* Te4 Tl1 Y1 (P4/nbm): r2SCAN+rVV10 cell volume 394.8 Å³, number of formula units Z 2